[PBEsol] Sr2BeSb2 (Cmc21, orthorhombic): unit cell volume = 614.8 Å³, number of atoms in the cell = 20, volume per atom = 30.74 Å³
[PBEsol] LaAuO (P4/nmm, tetragonal): unit cell volume = 119.4 Å³, number of formula units Z = 2
[r2SCAN] NbW (Cmmm): unit cell volume = 67.07 Å³, number of atoms in the cell = 4, volume per atom = 16.77 Å³
[PBEsol] Sr2BiNbO6 (R-3): unit cell volume (hexagonal axes, Z = 3) = 438.9 Å³
[PBEsol] TlPbI3 (Cmcm, orthorhombic): unit cell volume = 792.8 Å³, number of formula units Z = 4, volume per atom = 39.64 Å³
[LDA] Rb3TaNb2O9 (Cm): unit cell volume (Z = 2) = 384.9 Å³
[PBE+rVV10L] HfTi (Cmmm, orthorhombic): unit cell volume = 78.58 Å³, number of formula units Z = 2, volume per atom = 19.64 Å³
[MACE-MPA-0 (machine-learned potential)] NbPtNi (Imm2, orthorhombic): unit cell volume (6 atoms) = 88.61 Å³
[PBEsol] Ca2SrBr6 (P-62m): unit cell volume (9 atoms) = 245.5 Å³
[HSE06+D3] C36H30S6 (P-1, triclinic): unit cell volume (Z = 1) = 780.6 Å³, volume per atom = 10.84 Å³
[GFN1-xTB (tight binding)] β-Sn (I41/amd): unit cell volume (4 atoms) = 89.06 Å³
[RPBE+D3] cubic KBH4 (F-43m, cubic): unit cell volume (Z = 4) = 313.6 Å³
[N12] ZnGePAs (R3m, rhombohedral): unit cell volume (hexagonal axes) = 253.4 Å³, number of atoms in the cell = 12
[r2SCAN] GeO2 (C2/c): unit cell volume = 482.8 Å³, number of atoms in the cell = 36
[MEAM (force field)] VNi5 (C2/m): unit cell volume (Z = 2) = 140.0 Å³
[r2SCAN] PtPdGeSi (Pmc21, orthorhombic): unit cell volume = 124.9 Å³, number of formula units Z = 2, volume per atom = 15.62 Å³